{"formula": "wurtsalt ZnZrN2", "case": "Li dopant on a Zn site, at the chemical potentials of the host's decomposition phases", "xc": "r²SCAN with HSE06 band edges", "formation energy with Fermi level at valence band top (charge 0) [eV]": 2.29, "formation energy with Fermi level at valence band top (charge -1) [eV]": 2.30}
{"formula": "monoclinic CsAgTeS3", "sg": "P2_1/c, no. 14", "xc": "r²SCAN+rVV10", "distance to the next valence band [eV]": 0.00}
{"formula": "monoclinic TlAgScCl6", "sg": "C2, no. 5", "xc": "hybrid DFT (HSE06)", "calculated least direct gap [eV]": 1.18, "calculated band gap with spin-orbit coupling [eV]": 1.10}
{"formula": "monoclinic Sr2IrCdIn", "sg": "Cm, no. 8", "xc": "DFT-PBEsol", "density of states within about 0.4 eV of the Fermi level [states/eV per atom]": 0.618, "energy of mixing from Sr2IrCd2 and Sr2IrIn2 in the C2/m structure [meV/atom]": 5.941}
{"formula": "tetradymite (Bi2Te2S)", "sg": "R-3m", "xc": "r²SCAN + SOC", "remark": "The undoped crystal's own electrons and holes change the coefficient by 10 μV/K or more up to 10¹⁸ per cm³ at 300 K, up to 10¹⁹ at 600 K and up to 10²⁰ at 900 K, and the second set's often at heavier doping and lower temperature too. Those values, of which some even have their sign reversed, hang on the gap, and on giving electrons and holes the same relaxation time. r2SCAN usually makes a gap too narrow. HSE06 gives these bands a gap of 0.18 eV", "undoped Seebeck coefficient (300 K) [μV/K]": -148}
{"formula": "P21/m Bi2In4S9(100) on Pm-3m LaAlO3(110)", "xc": "r²SCAN+rVV10 with HSE06 band edges", "valence offset (film less substrate) [eV]": 1.23, "conduction offset (film less substrate) [eV]": -1.33}
{"formula": "rhombohedral LiNbO2", "sg": "R3m, no. 160", "xc": "DFT (r2SCAN)", "gap slope with pressure [meV/GPa]": 6.3, "calculated gap slope with log volume [eV]": -0.97, "calculated least direct gap slope with log volume [eV]": -0.97, "hydrostatic bulk modulus [GPa]": 155}
{"formula": "Li4UO5", "sg": "I4/m", "xc": "hybrid DFT (HSE06)", "calculated band gap [eV]": 4.04}
{"formula": "monoclinic LiCu5Br12", "sg": "C2/m, no. 12", "xc": "r²SCAN+rVV10", "net moment [μB/atom]": 0.00}
{"formula": "monoclinic Ba2Ni5Ge4", "sg": "C2/m, no. 12", "xc": "r²SCAN+rVV10", "shear modulus [GPa]": 29, "Young's modulus [GPa]": 76}
{"formula": "orthorhombic Ag2SnSe2S", "sg": "Cmc2_1, no. 36", "case": "Sb dopant on a Sn site", "xc": "r²SCAN+rVV10 with HSE06 band edges", "remark": "further charges may be stable", "transition level above valence band (+1/-1) [eV]": 0.30, "transition level below conduction band (+1/-1) [eV]": 0.51}
{"formula": "tetragonal Sr2NiPd3As4", "sg": "P-4m2, no. 115", "xc": "DFT (r2SCAN)", "colour CIELAB (L*)": 75, "colour CIELAB (a*)": 4, "colour CIELAB (b*)": 20, "colour CIELAB (C*)": 20}